Simulation summary

| compound | symmetry | method | ε_∞ (polaron model input) |
|---|---|---|---|
| Ag2 Al1 Se4 Tl1 | I-4, No. 82 | perturbation theory for the dielectric response (r2SCAN) | 9.61 |